At the a learned potential, harmonic, on a structure that the potential relaxed and DFT didn't level, Ca2SiO4 (dicalcium silicate) in No. 33 shows an EZP (ML potential) of 77.1 meV/atom and a vibrational entropy at 298 K by a learned potential of 124.6 J/(mol K). In the lab, Ca2SiO4 (phase not stated) shows a standard entropy of 120.6 J/(mol K) (298 K).